Computed values

compound	symmetry	system	theory	lattice thermal conductivity along the a axis within a single 100 nm grain [W/mK]	lattice contribution to the thermal conductivity along b within one grain of size 100 nm [W/mK]	κ$_L$ along c in a single 100 nm grain [W/mK]
Cs$_2$IrOCl$_5$	Cmcm	for T = 300 K	r2SCAN+rVV10	0.48	0.31	0.35